Calculated properties

According to r2SCAN+rVV10, averaged at 300 K, Li2HgO2 [I4/mmm] has a ⟨m_h*⟩ of 1.93 m0.